Formula; Symmetry; Theory; Result
YKP2S6; P-1; r²SCAN; "elastic stiffness C44 23.2 GPa; elastic stiffness C55 14.7 GPa; elastic stiffness C66 14.0 GPa; elastic stiffness C14 -5.4 GPa; elastic stiffness C15 2.9 GPa; elastic stiffness C16 1.6 GPa"
ZnMg2Se2Te; Cmc21; GGA-PBEsol; calculated minimum direct band gap 2.060 eV